First-principles data

Task: estimate the HSE06 result for FrNa$_2$Li$_3$P$_2$ (R$\bar{3}$m, #166).
Answer: unit cell volume (hexagonal axes) 595.9 Å³, number of atoms in the cell 24 and volume per atom 24.83 Å³

Task: estimate the r²SCAN+rVV10 result for SnSi$_5$ (C2/m, #12).
Answer: unit cell volume (48 atoms) 1077 Å³ and volume per atom 22.43 Å³

Task: estimate the PET-OMAD-S (machine-learned potential) result for rock-salt barium monoxide (Fm$\bar{3}$m, #225).
Answer: unit cell volume (Z = 4) 167.3 Å³

Q: What does r²SCAN give for CrFe$_2$ScN (P4/mmm, #123)?
A: The unit cell volume is 60.28 Å³ and the number of formula units Z is 1.

Task: estimate the PET-OMat-S (machine-learned potential) result for FeCo$_4$ (C2/m, #12).
Answer: unit cell volume 110.4 Å³ and number of formula units Z 2

Q: What does LDA give for Mg2Sc2Cd3Zn (P-4m2)?
A: The unit cell volume (8 atoms) is 147.2 Å³.

Q: What does GFN1-xTB (tight binding) give for VPd7 (I4/mmm)?
A: The unit cell volume is 237.8 Å³ and the number of formula units Z is 2.

Task: estimate the PBE result for Li3Ag (Pm-3m).
Answer: unit cell volume (4 atoms) 68.06 Å³

Task: estimate the r²SCAN result for chromium orthovanadate (Cmmm, #65).
Answer: unit cell volume (12 atoms) 115.1 Å³

Q: What does MACE-MPA-0 (machine-learned potential) give for SrCuO2 (P21/m)?
A: The unit cell volume (Z = 2) is 117.9 Å³.

Task: estimate the PBEsol result for Ta$_2$SiC (R$\bar{3}$m, #166).
Answer: unit cell volume (hexagonal axes) 165.5 Å³, number of atoms in the cell 12 and volume per atom 13.79 Å³

Q: What does LDA give for Hg$_4$CdTe$_5$ (Imm2, #44)?
A: The unit cell volume is 670.6 Å³ and the number of formula units Z is 2.